Compound & Symmetry & Theory & Result \\
\hline
YPtCu & Cmcm, No. 63 & r²SCAN+rVV10 & volume of the conventional unit cell (12 atoms) 221.0 Å³ \\
Mn$_3$CoSi & P2$_1$3, No. 198 & DFT (PBE) & volume of the conventional unit cell 229.0 Å³; number of atoms in the cell 20 \\